We ran GGA-PBEsol on Sc6Ag5AuAl6 (P3) and found that its volume of the conventional unit cell (18 atoms) is 327.2 Å³. When cubic Ti6InPb (Fm-3m, cubic) is calculated with r²SCAN, the volume of the conventional unit cell is 605.4 Å³ and the number of atoms in the cell is 32. When orthorhombic ZnGeO2 (Pca21, orthorhombic) is calculated with r²SCAN, the volume of the conventional unit cell is 228.2 Å³, the number of atoms in the cell is 16 and the volume per atom is 14.26 Å³. We ran HSE06 on rhombohedral ZnCN2 (R3m, rhombohedral) and found that its volume of the conventional unit cell (hexagonal axes, Z = 3) is 150.2 Å³ and its volume per atom is 12.52 Å³. When monoclinic Sr2(O2)F2 (C2/m, monoclinic) is calculated with r²SCAN, the volume of the conventional unit cell is 186.1 Å³ and the number of atoms in the cell is 12. When tetragonal Rb3PtO2 (P42/mnm, tetragonal) is calculated with GGA-PBE, the volume of the conventional unit cell is 317.3 Å³ and the number of formula units Z is 2. We ran r²SCAN on rhombohedral Sc2CN (R-3m, rhombohedral) and found that its volume of the conventional unit cell (hexagonal axes, Z = 3) is 145.2 Å³ and its volume per atom is 12.10 Å³. When hexagonal Pt5Al (P-62m, hexagonal) is calculated with r²SCAN, the volume of the conventional unit cell (Z = 1) is 90.23 Å³. We ran EAM (force field) on hexagonal Co3Fe (P63/mmc, hexagonal) and found that its volume of the conventional unit cell is 89.81 Å³ and its number of atoms in the cell is 8. When rhombohedral SrIn2CdCl6 (R3, rhombohedral) is calculated with LDA (remark: doubtful: it relaxed to a cell whose proportions differ from the given one's by over 8%), the volume of the conventional unit cell (hexagonal axes) is 825.1 Å³, the number of atoms in the cell is 30 and the volume per atom is 27.50 Å³. We ran r²SCAN on Fe4CoGa2 (R-3m) and found that its volume of the conventional unit cell (hexagonal axes, 21 atoms) is 254.5 Å³. We ran GGA-PBEsol on Zr6PtCu (Pm-3) and found that its volume of the conventional unit cell is 155.7 Å³, its number of formula units Z is 1 and its volume per atom is 19.46 Å³.